Computed values

formula; symmetry; theory; result
Hf2CoGe; P21/m; r²SCAN; DOS within ~0.2 eV of E_F 0.821 states/eV per atom
Pb2PaBr8; C2/m; r²SCAN+rVV10; "Pa-projected spin moment magnitude from a calculation with spin-orbit coupling 0.89 Bohr magnetons; total spin magnetic moment with spin-orbit coupling 0.93 μB per formula unit"
Ta4Ir5Ga; Pmmm; r²SCAN; "real part ε_1 of the complex permittivity for 633 nm light 12; ε_2 at 633 nm 19"
Sc2GeO5; C2/c; r²SCAN shifted to the HSE06 gap; "refractive index in the long-wavelength limit 1.88; electronic dielectric constant 3.53; optical constant n at 589 nm 1.91; optical birefringence (λ → ∞) 0.039; 589 nm birefringence 0.042; ν_d 42"